crystal & symmetry & theory & result \\
\hline
TaCo6Al5 & Cmmm & r²SCAN & cell volume V 288.0 Å³; number of atoms in the cell 24; volume per atom 12.00 Å³ \\
Y2ScPd & Pnma & GGA-PBE & cell volume V 414.1 Å³; number of formula units Z 4 \\
Ta2Ge & I4/mmm & HSE06 & cell volume V 101.7 Å³; number of atoms in the cell 6; volume per atom 16.95 Å³ \\
SrIr2In2 & Fmmm & rev-vdW-DF2 & cell volume V 451.2 Å³; number of atoms in the cell 20 \\
ScNi4Sn & F-43m & r²SCAN & cell volume V 319.2 Å³; number of atoms in the cell 24; volume per atom 13.30 Å³ \\
Mo3ReS6Se2 & P3m1 & PBE+D3(BJ) & cell volume V 213.3 Å³; number of atoms in the cell 12 \\
Zn2Hg3Se2Te3 & Cm & MACE-MPA-0 (machine-learned potential) & cell volume V 629.1 Å³; number of atoms in the cell 20; volume per atom 31.45 Å³ \\
Li4In7AlGe4Sb4 & R3m & r2SCAN+rVV10 & cell volume V (hexagonal axes) 1545 Å³; number of formula units Z 3; volume per atom 25.75 Å³ \\
Ge4STe3 & R3m & HSE06 & cell volume V (hexagonal axes) 632.8 Å³; number of formula units Z 3 \\
rhombohedral BaTiO3 & - & MACE-MPA-0 (machine-learned potential) & cell volume V (hexagonal axes) 202.3 Å³; number of atoms in the cell 15 \\
SnReSe4 & P-6m2 & rev-vdW-DF2 & cell volume V (6 atoms) 137.7 Å³; volume per atom 22.95 Å³ \\
RbAgH2Br4 & I222 & r²SCAN & cell volume V (Z = 2) 448.3 Å³ \\
ZrPt2S4Se2 & P3m1 & rev-vdW-DF2 & cell volume V 184.4 Å³; number of formula units Z 1 \\
HfWO4 & Pc & GGA-PBE & cell volume V (Z = 2) 133.7 Å³; volume per atom 11.14 Å³ \\
Li2ZnMo2O8 & P1 & r2SCAN+U & cell volume V (39 atoms) 588.1 Å³; volume per atom 15.08 Å³ \\
Cr4AlGeC2 & P-6m2 & r²SCAN & cell volume V 90.80 Å³; number of atoms in the cell 8; volume per atom 11.35 Å³ \\
MgCdSe2 & Cm & PET-OMat-S (machine-learned potential) & cell volume V 908.4 Å³; number of atoms in the cell 32 \\
TaNbW2S8 & Cmmm & PET-OMAD-S (machine-learned potential) & cell volume V 452.4 Å³; number of atoms in the cell 24; volume per atom 18.85 Å³ \\
Tl2CeP2S7 & P21/c & optB86b-vdW & cell volume V 1202 Å³; number of formula units Z 4 \\
TiSe2 & P6_3/mmc & rVV10 & cell volume V (6 atoms) 137.5 Å³; volume per atom 22.92 Å³ \\
Cs3Na9(BO3)4 & P1 & r²SCAN & cell volume V 394.5 Å³; number of atoms in the cell 28 \\
Cs2HgSe2 & Pbam & PET-MAD-S 1.6+D3(BJ) (machine-learned potential) & cell volume V (Z = 2) 402.4 Å³ \\
VFe2Ni3 & P4/mmm & MACE-MPA-0 (machine-learned potential) & cell volume V (6 atoms) 69.37 Å³; volume per atom 11.56 Å³ \\
PdPtSi2 & Pmc2_1 & GGA-PBEsol & cell volume V 117.7 Å³; number of atoms in the cell 8 \\
Rh2O3 & R-3c & MS2 & cell volume V (hexagonal axes) 317.1 Å³; number of atoms in the cell 30 \\
TeP2O6F2 & P-3 & HSE06+D3 & cell volume V 160.4 Å³; number of formula units Z 1; volume per atom 14.58 Å³ \\
corundum-type In2O3 & R-3c & SevenNet-0 (machine-learned potential) & cell volume V (hexagonal axes) 398.6 Å³; number of formula units Z 6; volume per atom 13.29 Å³ \\
NbTa7 & P4/mmm & SOGGA & cell volume V 140.6 Å³; number of formula units Z 1; volume per atom 17.57 Å³ \\
PdTe2 & P-3m1 & HSEsol & cell volume V 70.56 Å³; number of formula units Z 1; volume per atom 23.52 Å³ \\
CdSnP2 chalcopyrite & - & PET-OMAD-S (machine-learned potential) & cell volume V 400.8 Å³; number of atoms in the cell 16 \\
SnGe & I-4m2 & GGA-PBEsol & cell volume V 90.04 Å³; number of formula units Z 2; volume per atom 22.51 Å³ \\
Mg3NiO4 & Pm-3m & HSE06+D3 & cell volume V (Z = 1) 71.12 Å³; volume per atom 8.890 Å³ \\